Calculated properties

1. Pt2TaScCa (space group I-4m2): DFT-PBEsol elastic stiffness c33 165.3 GPa, elastic stiffness c44 33.83 GPa, Drude plasma energy ħω_p averaged over directions 2.920 eV, Drude ħω_p (ab-plane component) 2.969 eV, free-carrier plasma energy in the c direction 2.818 eV, direction-averaged ρλ 22.23 10⁻¹⁶ Ω m²
2. Al2Cr3MoC2 (space group P3m1): DFT-r2SCAN elastic stiffness c33 376.3 GPa, elastic stiffness c44 149.2 GPa, VRH Poisson's ratio 0.216, polycrystalline P-wave velocity 8.158 km s⁻¹, polycrystalline transverse sound velocity 4.911 km s⁻¹, θ_D from elastic constants 716.2 K
3. Li2O (space group Fm-3m): vdW-DF2 elastic stiffness c33 204 GPa, elastic stiffness c44 56.8 GPa, elastic stiffness c66 56.8 GPa [experiment: C44 67 GPa]
4. chalcopyrite CuGaSe2 (space group I-42d): r2SCAN0 elastic stiffness c33 99.8 GPa, elastic stiffness c44 45.3 GPa, elastic stiffness c66 44.7 GPa
5. rock-salt HfN (space group Fm-3m): r2SCAN+D4 elastic stiffness c33 621 GPa, elastic stiffness c44 127 GPa, elastic stiffness c66 127 GPa [experiment: C44 150 GPa (rock salt)]
6. PdZrMg (space group P-62m): DFT-HSE06 elastic stiffness c33 117.8 GPa, elastic stiffness c44 40.87 GPa, VRH Poisson's ratio 0.396, polycrystalline P-wave velocity 4.652 km s⁻¹, polycrystalline transverse sound velocity 1.933 km s⁻¹, θ_D from elastic constants 244.2 K
7. Ca4Sr4Ba (space group I4/mmm): DFT-PBEsol elastic stiffness c33 18.04 GPa, elastic stiffness c44 13.50 GPa, VRH Poisson's ratio 0.276, polycrystalline P-wave velocity 3.079 km s⁻¹, polycrystalline transverse sound velocity 1.712 km s⁻¹, θ_D from elastic constants 156.9 K
8. Mg2Ni3As (space group R-3m): DFT-PBEsol elastic stiffness c33 275.7 GPa, elastic stiffness c44 60.22 GPa, Drude plasma energy ħω_p averaged over directions 4.926 eV, Drude ħω_p (ab-plane component) 3.514 eV, free-carrier plasma energy in the c direction 6.935 eV, direction-averaged ρλ 10.96 10⁻¹⁶ Ω m²
9. Rh2LaSi2C (space group I4/mmm): DFT-HSE06 elastic stiffness c33 310.7 GPa, elastic stiffness c44 58.74 GPa, VRH Poisson's ratio 0.319, polycrystalline P-wave velocity 6.179 km s⁻¹, polycrystalline transverse sound velocity 3.188 km s⁻¹, θ_D from elastic constants 421.3 K
10. fluorite-type SrCl2 (space group Fm-3m): vdW-DF3-opt2 elastic stiffness c33 74.8 GPa, elastic stiffness c44 9.8 GPa, elastic stiffness c66 9.8 GPa [experiment: C44 9.72 GPa]